First-principles data

corundum (Al2O3), copper–nitrogen complex (Cu_i–N_O) by hybrid DFT (HSE06) -> trap level E_t − E_v (+3/+2) 0.63 eV, trap depth E_c − E_t (+3/+2) 7.48 eV, trap level E_t − E_v (+2/+1) 1.60 eV, trap depth E_c − E_t (+2/+1) 6.51 eV, trap level E_t − E_v (+1/0) 3.81 eV, trap depth E_c − E_t (+1/0) 4.30 eV
Cs2CdSn3Se8 (No. 19), substitutional barium on the cesium site, Wyckoff position 4a (0.24, 0.18, 0.16) by hybrid DFT (HSE06) (remark: further charges may be stable) -> trap level E_t − E_v (+1/0) 1.98 eV, trap depth E_c − E_t (+1/0) 0.04 eV
HfS2 (No. 194), substitutional scandium on the hafnium site by hybrid DFT (HSE06) (remark: further charges may be stable) -> trap level E_t − E_v (0/-1) 0.06 eV, trap depth E_c − E_t (0/-1) 1.82 eV
MgZnSeS (No. 160), substitutional fluorine on the selenium site by r²SCAN with HSE06 band edges -> trap level E_t − E_v (+1/-1) 2.32 eV, trap depth E_c − E_t (+1/-1) 0.70 eV
HfZrO4 (No. 7), yttrium–tungsten complex (Y_Zr–W_Hf), ordered arrangement of the alloy atoms by hybrid DFT (HSE06) (remark: some electrons of W_Hf–Y_Zr(-4) may be the host's own; some electrons of W_Hf–Y_Zr(-5) may be the host's own) -> trap level E_t − E_v (-4/-5) 5.40 eV, trap depth E_c − E_t (-4/-5) 0.19 eV
post-perovskite MgGeO3, germanium self-interstitial by r²SCAN with HSE06 band edges (remark: further charges may be stable) -> trap level E_t − E_v (+4/+2) 2.29 eV, trap depth E_c − E_t (+4/+2) 2.44 eV, trap level E_t − E_v (+2/0) 3.90 eV, trap depth E_c − E_t (+2/0) 0.83 eV
Ba4Zr3O10 (No. 139), zirconium antisite on the barium site, 4e site (0, 0, 0.3) by r²SCAN with HSE06 band edges (remark: further charges may be stable) -> trap level E_t − E_v (+2/0) 4.56 eV
wurtzite ZnO, sulfur–lithium complex (S_O–Li_Zn) by hybrid DFT (HSE06) -> trap level E_t − E_v (+1/-1) 0.94 eV, trap depth E_c − E_t (+1/-1) 1.59 eV
hexagonal La2O3 (P-3m1), N on O's site next to Y on La's site by PBE0 (remark: the host may rearrange around N_O–Y_La(+2)) -> trap level E_t − E_v (+2/0) 2.47 eV
BaCuSF (No. 129), substitutional manganese on the copper site by hybrid DFT (HSE06) -> trap level E_t − E_v (+1/0) 2.31 eV, trap depth E_c − E_t (+1/0) 0.46 eV
MgCd4Se5 (No. 82), selenium self-interstitial by r²SCAN+rVV10 with HSE06 band edges -> trap level E_t − E_v (+2/+1) 0.06 eV, trap depth E_c − E_t (+2/+1) 1.88 eV, trap level E_t − E_v (+1/0) 0.35 eV, trap depth E_c − E_t (+1/0) 1.59 eV
B1 CaSe, selenium vacancy by DD-RSH-CAM (remark: further charges may be stable) -> trap level E_t − E_v (+2/+1) 1.70 eV, trap depth E_c − E_t (+2/+1) 1.90 eV, trap level E_t − E_v (+1/0) 2.73 eV, trap depth E_c − E_t (+1/0) 0.87 eV
MgZn3O4 (No. 31), substitutional nitrogen on the oxygen site, Wyckoff position 2a (0, 0.17, 0.62) by hybrid DFT (HSE06) -> trap level E_t − E_v (+1/0) 0.37 eV, trap depth E_c − E_t (+1/0) 2.84 eV, trap level E_t − E_v (0/-1) 1.88 eV, trap depth E_c − E_t (0/-1) 1.32 eV
Ba3InSe4Br (No. 140), substitutional vanadium on the indium site by r²SCAN+rVV10 with HSE06 band edges -> trap level E_t − E_v (+2/+1) 0.80 eV, trap depth E_c − E_t (+2/+1) 2.35 eV, trap level E_t − E_v (+1/0) 1.50 eV, trap depth E_c − E_t (+1/0) 1.65 eV, trap level E_t − E_v (0/-1) 2.15 eV, trap depth E_c − E_t (0/-1) 1.00 eV
MgTa2O6 (Pbcn), interstitial Ta by r²SCAN with HSE06 band edges (remark: further charges may be stable) -> trap level E_t − E_v (+3/+2) 4.40 eV, trap depth E_c − E_t (+3/+2) 1.36 eV, trap level E_t − E_v (+2/+1) 4.56 eV, trap depth E_c − E_t (+2/+1) 1.20 eV
CdGeN2 (I-42d), C on N's site by hybrid DFT (HSE06) -> trap level E_t − E_v (+3/+2) 0.18 eV, trap depth E_c − E_t (+3/+2) 1.84 eV, trap level E_t − E_v (0/-1) 1.39 eV, trap depth E_c − E_t (0/-1) 0.63 eV